DFT results

Hg$_3$Y (P6$_3$/mmc, #194) / PBEsol + SOC / ħΩ_p 4.8 eV / ⟨v_F²⟩^(1/2) 0.63 ×10⁶ m/s / N_↑(E$_F$) + N_↓(E$_F$) 0.50 per eV per atom / electron–phonon mass-enhancement parameter λ 0.62 / electron-phonon coupling parameter for transport 0.63 / phonon energy at 50% of the integrated transport EPC strength λ$_{tr}$ 6.4 meV